First-principles data

1. Li5BiS4 in Immm: r2SCAN+SOC electronic band gap at the r2SCAN+SOC level 1.55 eV